Simulation summary

Compound	Space group	System	Theory	Result
BaAu2In2	Pnma	-	r2SCAN meta-GGA	Ba-5d N(EF) per eV per Ba atom 0.65; Au-5d N(EF) per eV per Au atom 0.096; In-5s N(EF) per eV per In atom 0.066; In-5p N(EF) per eV per In atom 0.73
LiPb2PdO6	P2_1/c	-	r2SCAN meta-GGA	absorptive part of the interband relative permittivity at 0.5 eV 12; absorptive part of the interband relative permittivity at 0.75 eV 6.8; absorptive part of the interband relative permittivity at 1 eV 2.6; absorptive part of the interband relative permittivity at 1.25 eV 2.4; absorptive part of the interband relative permittivity at 1.5 eV 2.5; absorptive part of the interband relative permittivity at 2 eV 3.2
LaPtAuSi2	-	(100) thin film, ~11 Å thick, indexed on the ordered crystal's axes, outermost Au replaced by Zn	HSE06 hybrid DFT	work function φ 4.15 eV
LiCuIn2Se4	I-4	(101) slab	r2SCAN meta-GGA	surface energy σ 0.43 J/m2
Li4Cr5Ti3O16	P2/m	-	r2SCAN+U	bulk modulus 138 GPa
TmMn2O6	P-31m	-	r2SCAN meta-GGA	formation energy per atom -2.44 eV per atom
YPt2AlSi	P4/nmm	-	r2SCAN meta-GGA	bulk modulus 153 GPa
Ba4InTaO8	Cmmm	-	HSE06 hybrid DFT	mean atomic volume 16.5 A^3/atom